crystal  symmetry  theory  result
Li2InAsS4  I-42m  OFR2  cell volume V 336.4 Å³; number of atoms in the cell 16; volume per atom 21.03 Å³
hexagonal RuZr5Sb3  P63/mcm, No. 193  r²SCAN  cell volume V (18 atoms) 383.8 Å³
IrAg3  Cmmm  r2SCAN+SOC  cell volume V 130.1 Å³; number of atoms in the cell 8; volume per atom 16.26 Å³
tetragonal HgPm4Se3  I4/mmm, No. 139  r2SCAN+rVV10  cell volume V 426.7 Å³; number of atoms in the cell 16
trigonal RhNaRbF6  P312, No. 149  HISS  cell volume V (9 atoms) 165.5 Å³
cubic Al7VLi7Si8  F-43m, No. 216  r²SCAN  cell volume V (Z = 4) 1639 Å³; volume per atom 17.81 Å³
monoclinic GaInZr4  C2/m, No. 12  vdW-DF3-opt1  cell volume V 250.0 Å³; number of formula units Z 2; volume per atom 20.83 Å³
quartz (silica)  P3121, No. 152  GGA-PBE  cell volume V (Z = 3) 113.1 Å³
A15 Mo3Pt  Pm-3n  r²SCAN  cell volume V (8 atoms) 124.3 Å³
orthorhombic AgCsCl2  Pmmm, No. 47  r²SCAN  cell volume V 248.9 Å³; number of atoms in the cell 8
CuAu-ordered InGaSb2  P-4m2  r²SCAN  cell volume V (4 atoms) 128.1 Å³
rhombohedral Li2KSb  R-3m, No. 166  r²SCAN  cell volume V (hexagonal axes) 334.2 Å³; number of atoms in the cell 12
TaSbO5  P2/m  MACE-MPA-0 (machine-learned potential)  cell volume V (14 atoms) 199.3 Å³; volume per atom 14.24 Å³
monoclinic TiCd2GeO6  P21/c, No. 14  r²SCAN  cell volume V 212.6 Å³; number of atoms in the cell 20
trigonal Zn2CdSe3  P3m1, No. 156  GGA-PBEsol  cell volume V 148.4 Å³; number of atoms in the cell 6
tetragonal Al4NiRh3  P4/mmm, No. 123  r²SCAN  cell volume V (Z = 1) 102.9 Å³
geikielite (magnesium titanate)  R-3, No. 148  SevenNet-0 (machine-learned potential)  cell volume V (hexagonal axes) 316.4 Å³; number of formula units Z 6
cubic Si5Ge3  P-43m, No. 215  GGA-PBEsol  cell volume V 167.5 Å³; number of formula units Z 1
rhombohedral PdV2N  R3m, No. 160  PET-OMAD-S (machine-learned potential)  cell volume V (hexagonal axes) 135.3 Å³; number of formula units Z 3; volume per atom 11.27 Å³
orthorhombic SnAg3Sr4  Pmm2, No. 25  r²SCAN  cell volume V 261.7 Å³; number of formula units Z 1
tetragonal Ni2Cu2Co  I4mm, No. 107  GGA-PBEsol  cell volume V 107.4 Å³; number of formula units Z 2; volume per atom 10.74 Å³
V2ZnN  R-3m  r²SCAN  cell volume V (hexagonal axes, Z = 3) 138.1 Å³
monoclinic Mo13Ti3  C2/m, No. 12  r2SCAN+rVV10  cell volume V 495.7 Å³; number of formula units Z 2
cubic Rh7Zr  Fm-3m, No. 225  r²SCAN  cell volume V (32 atoms) 461.1 Å³; volume per atom 14.41 Å³